First-principles data

formula & symmetry & theory & lowest optical phonon at the zone centre (negative if imaginary) [cm⁻¹] & mean linear thermal expansion coefficient at 300 K [10⁻⁶/K] & mean Grüneisen parameter at 300 K & heat capacity at constant pressure at 300 K [J/(mol K)] & entropy at 298.15 K [J/(mol K)] \\
\hline
TiAl5 & C2/m & PBEsol & 165.6 & 14.36 & 1.732 & 141.30 & 158.64 \\